Computed values

Compound; Symmetry; Case; Theory; Result
tetragonal CaRh2GaP; I4mm; -; r²SCAN; "elastic constant (C11) 228 GPa; elastic constant (C12) 95.3 GPa; elastic constant (C13) 69.1 GPa; elastic constant (C33) 160 GPa; elastic constant (C44) 64.1 GPa; elastic constant (C66) 104 GPa"
rhombohedral RbIn2NpI6; R3; -; r2SCAN+rVV10; magnetisation 0.099 T
Bi3ScS6; P21/m; -; r2SCAN+rVV10; "nearest neighbours (Bi–S) 2.62 Å; nearest neighbours (Sc–S) 2.67 Å"
CuGaSeS; Pmm2; temperature: 300; HSE; lattice thermal conductivity along c at 300 K by the Boltzmann equation in HSE06 7.26 W/(m K)
tetragonal AgAu6Bi; P4/mmm; -; r²SCAN; "electrons per atom (filled shells, Ag 4d) 9.9; band centre from the Fermi level (filled shells, Ag 4d) -4.53 eV; electrons per atom (filled shells, Au 5d) 9.8; band centre from the Fermi level (filled shells, Au 5d) -4.25 eV; electrons per atom (filled shells, Bi 6s) 2.0; band centre from the Fermi level (filled shells, Bi 6s) -11.01 eV"
monoclinic LaCu3Si2; C2/m; -; r²SCAN; volume 16.4 Å³ per atom
orthorhombic TiNiRh2; Cmcm; -; r²SCAN; net moment 0.26 μB per atom
orthorhombic W4Re; Fmmm; -; r²SCAN; net moment 0.00 μB per atom
Rb2NaGaF6; Fm-3m; (110) surface; r²SCAN; surface energy 0.53 J/m²
monoclinic Ba3Sr2CaS6; C2/m; -; r2SCAN+rVV10; "mean Bader basin volume (Ba) 26.8 Å³; mean Bader basin volume (Sr) 19.1 Å³; mean Bader basin volume (Ca) 14.4 Å³; mean Bader basin volume (S) 35.9 Å³"
monoclinic Ta2PdSe2S4; C2/m; -; r2SCAN+rVV10; "permittivity at 633 nm (ε1) 12; permittivity at 633 nm (ε2) 5.7"
delafossite CuInO2; R-3m; Sn on In's site, in the growth that favours it most; r2SCAN with HSE06 band edges; formation energy with Fermi level in mid gap 0.39 eV
monoclinic Ba8RhAg2; C2/m; -; r2SCAN+rVV10; net moment 0.07 μB per atom
La5Ag4; C2/m; (010) surface, 6.0 Å film; GGA-PBEsol; surface energy 0.90 J/m²
monoclinic Y6Pt2S; P2_1/c; -; r²SCAN; states at the Fermi level 0.82 per eV per atom
orthorhombic RbKAs2P; Fmmm; -; r2SCAN+rVV10; "energy above hull 23 meV/atom; cohesive energy 2.81 eV/atom; density 3.21 g/cm³"